Compound, Symmetry, Case, Theory, Remark, Result
Sr3Al2Ge2, Immm, electrons, r2SCAN + SOC, "The undoped crystal's own electrons and holes change the coefficient by 10 μV/K or more up to 10²¹ per cm³ at 300 K, up to 10²¹ at 600 K and up to 10²¹ at 900 K, and the second set's often at heavier doping and lower temperature too. Those values hang on the overlap, and on giving electrons and holes the same relaxation time. r2SCAN can close a real gap. HSE06 gives these bands no gap", Seebeck coefficient at 300 K (doping 1e+18 per cm³) -2 μV/K; Seebeck coefficient at 300 K (doping 1e+19 per cm³) -2 μV/K; Seebeck coefficient at 300 K (doping 1e+20 per cm³) -2 μV/K; Seebeck coefficient at 300 K (doping 1e+21 per cm³) 0 μV/K
rhombohedral In2 Mg1 S2 Se2, "R3̄m, no. 166", n-type conduction, r2SCAN + SOC, -, Seebeck coefficient at 300 K (doping 1e+18 per cm³) -272 μV/K; Seebeck coefficient at 300 K (doping 1e+19 per cm³) -106 μV/K; Seebeck coefficient at 300 K (doping 1e+20 per cm³) -29 μV/K